Computed values

LDA+U run on Bi2 O6 U1 in P-3m1 finished: unit cell volume = 121.2 Å³, number of formula units Z = 1, volume per atom = 13.47 Å³
r2SCAN+rVV10 run on Ag1 Ba1 Lu1 Te3 in Cmcm finished: unit cell volume = 751.2 Å³, number of atoms in the cell = 24
HSE06 run on Cu1 Fe3 in I4/mmm finished: unit cell volume = 100.1 Å³, number of formula units Z = 2
MACE-MPA-0 (machine-learned potential) run on Al1 O3 Ti1 in R3c finished: unit cell volume (hexagonal axes) = 288.6 Å³, number of atoms in the cell = 30